Simulation summary

Crystal  Symmetry  System  Method  Result
Lu0.75Sc0.25VO4  I41/amd  random alloy  r2SCAN  mixing energy per atom (ΔE_mix) 2.8 meV per atom; interaction parameter Ω 0.091 eV per shared site; crystal density 5.70 g/cm³; excess volume relative to Vegard's law 0.1 %
VAlO3  No. 15  configurationally random alloy  r2SCAN+U  mixing energy per atom (ΔE_mix) 36.7 meV per atom; interaction parameter Ω 0.367 eV per shared site; crystal density 4.47 g/cm³
LaTi1.5Cr0.5Al20  No. 227  configurationally random alloy  r2SCAN  mixing energy per atom (ΔE_mix) 2.5 meV per atom; interaction parameter Ω 0.150 eV per shared site; total spin moment per atom 0.02 μB/atom; crystal density 3.32 g/cm³; excess volume relative to Vegard's law 0.0 %
InxMo1−xP (x = 0.875)  No. 216  configurationally random alloy  r2SCAN+rVV10  mixing energy per atom (ΔE_mix) 57.0 meV per atom; interaction parameter Ω 1.043 eV per shared site; total spin moment per atom 0.00 μB/atom; crystal density 4.79 g/cm³; excess volume relative to Vegard's law 0.5 %
Mg2Ge0.743Si0.257  No. 225  configurationally random alloy  r2SCAN  mixing energy per atom (ΔE_mix) 0.0 meV per atom; interaction parameter Ω 0.000 eV per shared site; crystal density 2.84 g/cm³; excess volume relative to Vegard's law 0.0 %
Ni2Ge0.25Fe0.75O4  No. 227  configurationally random alloy  r2SCAN+U  mixing energy per atom (ΔE_mix) 0.9 meV per atom; interaction parameter Ω 0.033 eV per shared site; total spin moment per atom 0.07 μB/atom; crystal density 5.70 g/cm³; excess volume relative to Vegard's law 0.1 %
FePt1−xPdx (x = 0.5)  No. 123  configurationally random alloy  r2SCAN  mixing energy per atom (ΔE_mix) -8.7 meV per atom; interaction parameter Ω -0.069 eV per shared site; total spin moment per atom 1.78 μB/atom; crystal density 12.4 g/cm³; excess volume relative to Vegard's law 0.2 %
Ga0.875V0.125N  P63mc  random alloy  r2SCAN  mixing energy per atom (ΔE_mix) 66.5 meV per atom; interaction parameter Ω 1.217 eV per shared site; crystal density 5.89 g/cm³; excess volume relative to Vegard's law 2.1 %
Cu2Cd0.75Mn0.25SiS4  No. 31  configurationally random alloy  r2SCAN  mixing energy per atom (ΔE_mix) 0.9 meV per atom; interaction parameter Ω 0.038 eV per shared site; total spin moment per atom 0.00 μB/atom; crystal density 4.18 g/cm³; excess volume relative to Vegard's law 0.0 %
Hf1.5Ti1.5Ni20B6  No. 225  configurationally random alloy  r2SCAN  mixing energy per atom (ΔE_mix) 0.9 meV per atom; interaction parameter Ω 0.035 eV per shared site; crystal density 9.05 g/cm³; excess volume relative to Vegard's law 0.0 %
W0.233Mo0.767C  P-6m2  random alloy  r2SCAN  mixing energy per atom (ΔE_mix) 0.7 meV per atom; interaction parameter Ω 0.008 eV per shared site; crystal density 10.3 g/cm³; excess volume relative to Vegard's law 0.0 %
Ti3Si0.5Ge0.5C2  P63/mmc  random alloy  r2SCAN  mixing energy per atom (ΔE_mix) 0.8 meV per atom; interaction parameter Ω 0.019 eV per shared site; crystal density 4.97 g/cm³; excess volume relative to Vegard's law 0.0 %
Ba0.492Ca0.508O  Fm-3m  random alloy  r2SCAN  mixing energy per atom (ΔE_mix) 105.5 meV per atom; interaction parameter Ω 0.844 eV per shared site; crystal density 4.92 g/cm³; excess volume relative to Vegard's law 1.9 %
Sr0.7Ca1.3CuO3  Immm  random alloy  r2SCAN  mixing energy per atom (ΔE_mix) 14.1 meV per atom; interaction parameter Ω 0.186 eV per shared site; total spin moment per atom 0.00 μB/atom; crystal density 4.74 g/cm³; excess volume relative to Vegard's law 0.2 %